Computed values

Formula	Symmetry	Method	Result
Mg4Zn2In	R-3m	DFT (r2SCAN)	volume of the unit cell (hexagonal axes) 434.7 Å³; number of atoms in the cell 21
cubic ScHf3C4	Pm-3m	DFT (r2SCAN)	volume of the unit cell 99.92 Å³; number of formula units Z 1; volume per atom 12.49 Å³
pyrite-type PbO2	-	GAM	volume of the unit cell 165.3 Å³; number of atoms in the cell 12; volume per atom 13.78 Å³
Ni2Co(PO4)2	P21	r2SCAN+U	volume of the unit cell 282.6 Å³; number of atoms in the cell 26
Sc3Ru	Cmcm	DFT (r2SCAN)	volume of the unit cell 336.6 Å³; number of formula units Z 4; volume per atom 21.04 Å³
tetragonal RaMnGaN4	I-4	DFT (r2SCAN)	volume of the unit cell 240.0 Å³; number of formula units Z 2
monoclinic CuZr2N2S2	P2/m	DFT (PBEsol)	volume of the unit cell (Z = 2) 211.0 Å³; volume per atom 15.07 Å³
triclinic SrCo2(AsO4)2	P-1	r2SCAN+U	volume of the unit cell 334.1 Å³; number of atoms in the cell 26
trigonal HgMg3S3Se	P3m1	AM05	volume of the unit cell 195.1 Å³; number of formula units Z 1; volume per atom 24.38 Å³
rhombohedral Li4HgN2	R-3m	r2SCAN+D3(BJ)	volume of the unit cell (hexagonal axes) 228.3 Å³; number of atoms in the cell 21
tetragonal AgZn2AlTe4	I-4	r2SCAN+rVV10	volume of the unit cell 467.4 Å³; number of atoms in the cell 16
tetragonal Zr2CuAl2	P4/mbm	PET-OMat-S (machine-learned potential)	volume of the unit cell (10 atoms) 182.4 Å³; volume per atom 18.24 Å³
orthorhombic Mg4Mn3RuAl4	Immm	DFT (PBEsol)	volume of the unit cell 434.9 Å³; number of formula units Z 2
trigonal TaWSi2C4	P3m1	DFT (r2SCAN)	volume of the unit cell 94.80 Å³; number of atoms in the cell 8
B20 NiSi	P213	vdW-DF-C09	volume of the unit cell 90.41 Å³; number of atoms in the cell 8
orthorhombic CoCu	Pmmn	PET-OMat-S (machine-learned potential)	volume of the unit cell (Z = 2) 45.34 Å³